Computed values

With r²SCAN+U, we obtain for BaYCuCoO5 in P4/nmm a n(Ba 5p) per atom summed over filled states of 5.9, an occupied Ba 5p band centre relative to the VBM of -11.39 eV, a n(Y 4d) per atom summed over filled states of 1.2, an occupied Y 4d band centre relative to the VBM of -3.21 eV, a n(Cu 3d) per atom summed over filled states of 9.2 and an occupied Cu 3d band centre relative to the VBM of -3.67 eV.
Calculations on Ga2In2Au4Sr3 in P-3m1 with r²SCAN yield a n(Au 5d) per atom summed over filled states of 9.7, a gold 5d band centre (filled states only, Fermi level at zero) of -4.77 eV, a n(In 5s) per atom summed over filled states of 1.5, an indium 5s band centre (filled states only, Fermi level at zero) of -5.21 eV, a n(In 5p) per atom summed over filled states of 2.1 and an indium 5p band centre (filled states only, Fermi level at zero) of -2.89 eV.
Calculations on NiCoSc3 in Pmmn with r²SCAN yield a n(Sc 3d) per atom summed over filled states of 1.9, a scandium 3d band centre (filled states only, Fermi level at zero) of -1.73 eV, a n(Co 3d) per atom summed over filled states of 7.9, a cobalt 3d band centre (filled states only, Fermi level at zero) of -1.86 eV, a n(Ni 3d) per atom summed over filled states of 8.8 and a nickel 3d band centre (filled states only, Fermi level at zero) of -2.29 eV.
Calculations on In2Pd8P in P4/mmm with r²SCAN yield a n(Pd 4d) per atom summed over filled states of 9.3, a palladium 4d band centre (filled states only, Fermi level at zero) of -2.86 eV, a n(In 5s) per atom summed over filled states of 1.1, an indium 5s band centre (filled states only, Fermi level at zero) of -6.03 eV, a n(In 5p) per atom summed over filled states of 1.9 and an indium 5p band centre (filled states only, Fermi level at zero) of -3.67 eV.
With r²SCAN, we obtain for InPd4La2P3 in P-4m2 a n(In 5s) per atom summed over filled states of 1.2, an indium 5s band centre (filled states only, Fermi level at zero) of -5.78 eV, a n(In 5p) per atom summed over filled states of 1.9, a n(P 3p) per atom summed over filled states of 3.6 and a phosphorus 3p band centre (filled states only, Fermi level at zero) of -3.79 eV.
With r²SCAN, we obtain for V2CuAl in I4/mmm a n(V 3d) per atom summed over filled states of 4.0, a vanadium 3d band centre (filled states only, Fermi level at zero) of -1.50 eV, a n(Cu 3d) per atom summed over filled states of 9.6, a copper 3d band centre (filled states only, Fermi level at zero) of -3.48 eV, a n(Al 3p) per atom summed over filled states of 2.6 and an aluminum 3p band centre (filled states only, Fermi level at zero) of -3.07 eV.
With r²SCAN+U, we obtain for MnMgLa2Sr2O8 in P4/mmm a n(O 2p) per atom summed over filled states of 5.1 and an occupied O 2p band centre relative to the VBM of -1.89 eV.
Calculations on Ga3Zr4Y2C3 in C2/c with r²SCAN yield a n(Y 4d) per atom summed over filled states of 1.9, a n(Zr 4d) per atom summed over filled states of 2.9, a n(Ga 4s) per atom summed over filled states of 1.2, a gallium 4s band centre (filled states only, Fermi level at zero) of -6.15 eV, a n(Ga 4p) per atom summed over filled states of 2.3 and a gallium 4p band centre (filled states only, Fermi level at zero) of -2.22 eV.